Crystal	Space group	System	Theory	Result
TiTc2Sb	Fm-3m	spin-orbit: if heavy	the Boltzmann equation for a metal (r2SCAN, scaled by Ziman's formula, with PBEsol's spin-orbit correction)	phonon contribution to the resistivity at 77 K from Ziman's formula with the r2SCAN functional and any spin-orbit coupling (SOC) correction 1.48 μΩ-cm
B4NP2As	Pmm2	-	GFN1-xTB (tight binding)	Debye temperature from elastic wave velocities 886.9 K
Ba2AgZn6Ga	C2/m	-	r2SCAN meta-GGA	mean atomic volume 23.0 Å³ per atom
Sb(HF2)F4	C2/m	-	r2SCAN+rVV10	convex hull distance ΔE_hull 9 meV/atom; crystal binding energy relative to isolated atoms 3.55 eV per atom; ρ 3.86 g/cm³; formation energy with SOC -2.238 eV per atom